Q: What does r2SCAN+rVV10 give for CoSi2Bi (space group Immm)?
A: The mass per unit volume is 6.96 g/cm³, the energy relative to competing phases is 650 meV per atom, the cohesive energy per atom is 3.96 eV/atom and the density of states at the Fermi energy is 0.56 per eV per atom.

Q: What does vdW-DF-cx give for CrB-type yttrium monosilicide (space group Cmcm)?
A: The cell volume per atom is 21 A^3/atom.

Task: estimate the r2SCAN + spin-orbit coupling result for hafnium titanate (space group P2/c).
Answer: r²SCAN energy gap with spin-orbit interaction 3.52 eV
In experiments on HfTiO4 (orthorhombic, Pbcn), the optical gap is 3.42 eV (film, annealed, indirect allowed transition, XPS Hf:Ti 0.38:0.62, optical absorption).

Q: What does r2SCAN meta-GGA give for Rb3Ag2SrF9 (space group C2/m)?
A: The CBM effective mass is 4.40 mₑ.

Q: What does SCAN give for Tm2CdS4 thiospinel?
A: The unit-cell parameter a is 11.074 Å.
As measured, Tm2CdS4 (Fd-3m) has a = 11.1 Å (spinel).

Q: What does r2SCAN meta-GGA give for the (110) surface of Mg15GaSi15BAs32 (space group P1)?
A: The surface energy σ is 0.7 J m⁻².

Q: What does r2SCAN+rVV10 give for the YGa2(0001)/WSe2(0001) interface?
A: The minimum interfacial distance is 2.83 Å and the interface dipole potential step ΔV is -1.04 eV.

Task: estimate the r2SCAN+rVV10 result for Y5Sb3S (space group P6_3/mcm).
Answer: net spin moment 0.0 μB/atom

Task: estimate the HSE06 + spin-orbit coupling result for InAlAs2 (space group R3m).
Answer: intrinsic Seebeck coefficient along the a axis at 900 K -403 μV K⁻¹ and Seebeck tensor component S_cc at 900 K without doping -662 μV K⁻¹

Task: estimate the r2SCAN meta-GGA result for Mn3NiPt4 (space group Cmmm).
Answer: on-site magnetic moment m_Ni 0.89 μ_B

Task: estimate the DFT (PBEsol) result for CdBe7S5Se3 (space group P3m1).
Answer: lowest zone-center optical phonon frequency (negative if imaginary) 38.08 cm⁻¹, orientationally averaged electronic relative permittivity ε_r,∞ 5.867, isotropically averaged refractive index n(λ → ∞) 2.422 and double refraction (n_e − n_o) 0.059

Task: estimate the r2SCAN meta-GGA result for Mg2RhAl4Ge2 (space group I4/mmm).
Answer: elastic stiffness C11 153 GPa, elastic stiffness C12 48.7 GPa, elastic stiffness C13 61.0 GPa, elastic stiffness C33 134 GPa, elastic stiffness C44 51.8 GPa and elastic stiffness C66 35.5 GPa

Task: estimate the r2SCAN+rVV10 and r2SCAN result for TlTeF5 (space group Pnma).
Answer: conduction-band Fröhlich electron–phonon coupling constant 7.18, hole–LO-phonon Fröhlich coupling α_h 9.96 and ⟨ħω_LO⟩ 29 meV

Q: What does r2SCAN with HSE06 band edges give for interstitial Cl in matlockite-type SrClF (space group P4/nmm) (remark: further charges may be stable)?
A: The ZPL energy for electron capture by the 0 charge state is 4.90 eV, the Franck–Condon relaxation energy on electron trapping by the 0 charge state is 2.58 eV, the average phonon energy for electron capture in charge state 0 is 26 meV, the lower limit of the Huang-Rhys parameter for electron capture at q = 0 is 99.4, the classical nonradiative multiphonon (NMP) barrier for electron capture in charge state 0 is 0.52 eV and the emission peak energy for radiative electron capture in charge state 0 is 2.31 eV.

Task: estimate the r2SCAN+rVV10 with HSE06 band edges result for Sn replacing Sb (SnSb) in La3SbS6 (space group Cmc2_1) (in the growth that favours it most).
Answer: midgap formation energy 0.33 eV

Task: estimate the DFT-LDA result for Ru3Ni (space group P-6m2).
Answer: formation energy per atom 0.1 eV/atom

Q: What does r2SCAN meta-GGA give for BaCe2AgS5 (space group I4/mcm)?
A: The CBM effective mass is 14.00 mₑ.

Q: What does DFT (PBEsol) give for wolframite-type ScTaO4 (space group P2/c)?
A: The formation energy per atom is -3.3 eV/atom.

Q: What does r2SCAN meta-GGA give for Ba2Sr3In2 (space group C2/m)?
A: The net spin moment is 0.0 μB/atom.

Q: What does SevenNet-0 (machine-learned potential) give for ZrNi2Cu (space group I4/mmm)?
A: The B_0 is 156 GPa.

Task: estimate the r2SCAN+rVV10 result for a-Ge–Si–Te (10 at.% Ge, 37 at.% Si and 53 at.% Te) (remark: a learned potential made the glass).
Answer: harmonic c_V at 100 K 0.183 kJ/(kg K), harmonic c_V at 150 K 0.221 kJ/(kg K), harmonic c_V at 200 K 0.244 kJ/(kg K), harmonic c_V at 250 K 0.258 kJ/(kg K), harmonic c_V at 300 K 0.267 kJ/(kg K) and harmonic c_V at 400 K 0.277 kJ/(kg K)

Task: estimate the r2SCAN + spin-orbit coupling result for AgCuHgGeSe4 (space group I-4) (remark: The undoped crystal's own electrons and holes change the coefficient by 10 μV/K or more up to 10¹⁹ per cm³ at 300 K, up to 10²⁰ at 600 K and up to 10²⁰ at 900 K, and the second set's often at heavier doping and lower temperature too. Those values, of which some even have their sign reversed, hang on the gap, and on giving electrons and holes the same relaxation time. r2SCAN can close a real gap).
Answer: intrinsic thermopower at 300 K -64 μV K⁻¹, intrinsic thermopower at 600 K -57 μV K⁻¹ and intrinsic thermopower at 900 K -71 μV K⁻¹

Task: estimate the HSE06 hybrid DFT result for 4H-zinc sulfide (space group P6_3mc).
Answer: calculated lowest direct bandgap 3.41 eV
Experiment gives it a band gap of 3.85 eV (4H).

Task: estimate the r2SCAN with HSE06 band edges result for an O vacancy (VO) in M'-yttrium tantalate (space group P2/c) (site 4g at 0.27 0.44 0.99).
Answer: (1-/2-) double acceptor level above the valence band 5.29 eV and (1-/2-) double acceptor level below the conduction band 0.39 eV